{"compound": "Ru2Y3Ge4", "space_group": "C2/m, monoclinic", "method": "r²SCAN", "formation enthalpy [eV per atom]": -0.82}
{"compound": "RbLiIn2I8", "space_group": "P-3", "method": "r²SCAN+rVV10", "mean atomic volume [Å3/atom]": 40.9}
{"compound": "MnCuSe2", "space_group": "P-4m2, tetragonal", "method": "r²SCAN", "intraband plasma frequency [eV]": 3.47, "Fermi-surface rms average of v_F [×10⁵ m/s]": 4.87, "ρ_0 × λ [×10⁻¹⁶ Ω m²]": 21.5, "smallest intraband plasma frequency [eV]": 3.19, "largest principal value of ω_p [eV]": 3.59, "resistivity–mean free path product along the best axis [×10⁻¹⁶ Ω m²]": 20.0}
{"compound": "Al3GaP3Sb", "space_group": "Cm, monoclinic", "method": "LDA", "remark": "doubtful: the gap is so narrow that the bands may be inverted", "electron effective mass m* [m_0]": 0.14}
{"compound": "W2Ni2CaSr3O12", "space_group": "P1, triclinic", "method": "r²SCAN+U", "electron m* at 6° relative to [1−11] [m_0]": 3.2, "electron m* at 5° relative to [1−1−1] [m_0]": 4.4, "electron m* at 2° relative to [110] [m_0]": 7.0}
{"compound": "SnPb4S2Se3 (11-20) surface", "space_group": "R-3m, rhombohedral", "system": "d_slab = 4.2 Å", "method": "r²SCAN", "surface electron affinity (EA) [eV]": 3.12}
{"compound": "(C4H4N2)(C6H2O4Cl2)", "space_group": "P-1, triclinic", "method": "HSE06", "computed smallest direct band-gap energy E_g,dir [eV]": 2.42, "computed SOC-corrected band gap [eV]": 2.32}
{"compound": "Al2Th2C3 (100) surface", "space_group": "Pnnm, orthorhombic", "method": "r²SCAN", "electron work function [eV]": 3.36}
{"compound": "Ti2V3Rh", "space_group": "R-3m", "method": "HSE06", "N(E) within ~0.2 eV of E_F [states/eV per atom]": 0.291, "Voigt–Reuss–Hill shear modulus [GPa]": 82.98, "Hill Young's modulus E_H [GPa]": 218.4, "C11 [GPa]": 285.7, "C12 [GPa]": 132.0, "C13 [GPa]": 156.0}
{"compound": "Th4Sb3N4", "space_group": "Amm2, orthorhombic", "method": "r²SCAN", "unscreened intraband plasma energy [eV]": 2.94, "minimum unscreened ħω_p over polarizations [eV]": 0.45, "energy of the lowest-lying plasmon [eV]": 1.28, "transparency bandwidth above the plasmon resonance [eV]": 0.19, "α_s (opaque sample) [%]": 60, "VLT (10 nm film) [%]": 44}
{"compound": "Sn4Ag4Pr3", "space_group": "Immm, orthorhombic", "method": "r²SCAN", "ρ_calc [g cm⁻³]": 8.14, "energy relative to competing phases [meV atom⁻¹]": -38, "total DOS at the Fermi energy [per eV per atom]": 0.20}
{"compound": "Zn4PtNi3", "space_group": "Pmmm, orthorhombic", "method": "r²SCAN", "CIELAB lightness": 80, "CIELAB red-green coordinate a*": 0.00, "b* coordinate in CIELAB colour space": 9, "CIELAB chroma C*": 9}